DFT results

rev-vdW-DF2 run on Hf4TiSe5Te5 in P3m1 finished: cell volume = 400.6 Å³, number of atoms in the cell = 15, volume per atom = 26.71 Å³
LDA run on MgZn2O3 in P3m1 finished: volume of the unit cell = 68.69 Å³, number of formula units Z = 1, volume per atom = 11.45 Å³
r2SCAN+rVV10 run on W3MoTe2Se2S4 in P3m1 finished: unit cell volume (12 atoms) = 245.0 Å³, volume per atom = 20.42 Å³
PBEsol run on tantalum monosulfide (TaS) in I4_1md finished: unit cell volume (8 atoms) = 119.9 Å³
PBEsol run on Ca2AgCu4As3 in P-4m2 finished: unit cell volume (Z = 1) = 173.2 Å³
LDA run on CdSiP2 in I-42d finished: cell volume V = 326.6 Å³, number of atoms in the cell = 16
PBE run on TmNi4In in F-43m finished: unit cell volume = 345.6 Å³, number of formula units Z = 4
r2SCAN+U run on FePO4·H2O in C2/c finished: unit cell volume (36 atoms) = 351.0 Å³
rVV10 run on CuGeO2 in P4/nmm finished: volume of the conventional unit cell = 111.1 Å³, number of atoms in the cell = 8
PET-MAD-S 1.6 (machine-learned potential) run on GaAlSbBi in Pmm2 finished: cell volume V (4 atoms) = 122.7 Å³
PBE run on Li2PdGa in F-43m finished: cell volume V = 227.0 Å³, number of formula units Z = 4, volume per atom = 14.19 Å³
r²SCAN run on Sc4In5Ga2 in P2/m finished: unit cell volume (Z = 1) = 235.0 Å³
PET-MAD-S 1.6 (machine-learned potential) run on YGa12 in Fm-3m finished: cell volume V (Z = 4) = 1154 Å³
TM run on Cu3Sn in I4/mmm finished: cell volume = 109.3 Å³, number of formula units Z = 2, volume per atom = 13.66 Å³
vdW-DF2 run on TiCoB3 in Cmcm finished: unit-cell volume = 171.6 Å³, number of atoms in the cell = 20, volume per atom = 8.582 Å³
rigid-ion Morse (force field) run on Zr3GeO8 in Pmm2 (remark: doubtful: it relaxed to a cell whose proportions differ from the given one's by over 8%) finished: volume of the unit cell (Z = 1) = 134.2 Å³